## SrMnIn4 (Cmcm)
DFT (r2SCAN) results
resistivity–mean free path product along the worst axis: 24.7 ×10⁻¹⁶ Ω m²
spin polarization of the current: 19 %

## Ba3Ga2Sn2 (No. 71)
DFT (r2SCAN) results
resistivity–mean free path product along the worst axis: 287 ×10⁻¹⁶ Ω m²

## Bi3HfZr12 (No. 47)
DFT (r2SCAN) results
resistivity–mean free path product along the worst axis: 29.1 ×10⁻¹⁶ Ω m²

## Ag3Ba2In4Sn (No. 115)
DFT (r2SCAN) results
resistivity–mean free path product along the worst axis: 36.1 ×10⁻¹⁶ Ω m²

## BPt2Rh4Sc2 (No. 139)
DFT (r2SCAN) results
resistivity–mean free path product along the worst axis: 10.5 ×10⁻¹⁶ Ω m²

## AgZn4Ga5 (C2/m)
DFT (r2SCAN) results
resistivity–mean free path product along the worst axis: 12.2 ×10⁻¹⁶ Ω m²

## CaLaMn2O6 (P21/m)
r²SCAN+U results
resistivity–mean free path product along the worst axis: 36.8 ×10⁻¹⁶ Ω m²
spin polarization of the current: 100 %

## Hf4AuC2Sb (P-6m2)
DFT (r2SCAN) results
resistivity–mean free path product along the worst axis: 17.2 ×10⁻¹⁶ Ω m²

## Hf5N6Ta (No. 12)
DFT (r2SCAN) results
resistivity–mean free path product along the worst axis: 9.47 ×10⁻¹⁶ Ω m²

## MnPd8Zn2 (No. 12)
DFT (r2SCAN) results
resistivity–mean free path product along the worst axis: 25.3 ×10⁻¹⁶ Ω m²

## AlCaGaSr (No. 38)
DFT (r2SCAN) results
resistivity–mean free path product along the worst axis: 31.8 ×10⁻¹⁶ Ω m²

## Ti2PtCuGa2 (P-6m2)
DFT (r2SCAN) results
resistivity–mean free path product along the worst axis: 23.8 ×10⁻¹⁶ Ω m²
spin polarization of the current: -39 %

## CuNi2Sr2 (No. 71)
DFT (r2SCAN) results
resistivity–mean free path product along the worst axis: 30.2 ×10⁻¹⁶ Ω m²

## Au5Ca2Pt5 (No. 47)
DFT (r2SCAN) results
resistivity–mean free path product along the worst axis: 21.9 ×10⁻¹⁶ Ω m²

## Au3BiSn4Sr2 (No. 115)
DFT (r2SCAN) results
resistivity–mean free path product along the worst axis: 76.6 ×10⁻¹⁶ Ω m²

## Ca4CuPt (No. 15)
DFT (r2SCAN) results
resistivity–mean free path product along the worst axis: 33.0 ×10⁻¹⁶ Ω m²

## Cu3Pd4Y (No. 123)
DFT (r2SCAN) results
resistivity–mean free path product along the worst axis: 17.5 ×10⁻¹⁶ Ω m²

## Pd6VW (No. 187)
DFT (r2SCAN) results
resistivity–mean free path product along the worst axis: 47.3 ×10⁻¹⁶ Ω m²
spin polarization of the current: 7 %

## Ag6InBi (P-6m2)
DFT (r2SCAN) results
resistivity–mean free path product along the worst axis: 16.6 ×10⁻¹⁶ Ω m²

## Nb5Ru4Ta (No. 12)
DFT (r2SCAN) results
resistivity–mean free path product along the worst axis: 16.1 ×10⁻¹⁶ Ω m²

## Au2PdSn4 (No. 12)
DFT (r2SCAN) results
resistivity–mean free path product along the worst axis: 22.0 ×10⁻¹⁶ Ω m²

## Ir2Mg3RuSn3 (No. 189)
DFT (r2SCAN) results
resistivity–mean free path product along the worst axis: 19.0 ×10⁻¹⁶ Ω m²

## LaRhZn2 (No. 59)
DFT (r2SCAN) results
resistivity–mean free path product along the worst axis: 33.0 ×10⁻¹⁶ Ω m²

## KNiO8Tc2 (No. 12)
r²SCAN+U results
resistivity–mean free path product along the worst axis: 715 ×10⁻¹⁶ Ω m²
spin polarization of the current: -100 %

## Chevrel-phase KMo6S8
DFT (r2SCAN) results
resistivity–mean free path product along the worst axis: 46.6 ×10⁻¹⁶ Ω m²
spin polarization of the current: 8 %

## α-Si3Ta5 (No. 140)
DFT (r2SCAN) results
resistivity–mean free path product along the worst axis: 18.2 ×10⁻¹⁶ Ω m²

## AlPd5Si (No. 123)
DFT (r2SCAN) results
resistivity–mean free path product along the worst axis: 16.1 ×10⁻¹⁶ Ω m²

## NbNi6Zn (No. 123)
DFT (r2SCAN) results
resistivity–mean free path product along the worst axis: 25.5 ×10⁻¹⁶ Ω m²
spin polarization of the current: -3 %

## Ir2SiY (No. 141)
DFT (r2SCAN) results
resistivity–mean free path product along the worst axis: 39.0 ×10⁻¹⁶ Ω m²

## Ba3Ga2Zn (No. 65)
DFT (r2SCAN) results
resistivity–mean free path product along the worst axis: 26.0 ×10⁻¹⁶ Ω m²

## In4Zn (No. 87)
DFT (r2SCAN) results
resistivity–mean free path product along the worst axis: 7.73 ×10⁻¹⁶ Ω m²

## InN2Sc3 (No. 194)
DFT (r2SCAN) results
resistivity–mean free path product along the worst axis: 168 ×10⁻¹⁶ Ω m²